Simulation summary

According to DFT-r2SCAN, Sn6SiO8 in No. 186 has a maximum electronic contribution to the Pockels coefficient of 1.20 pm/V.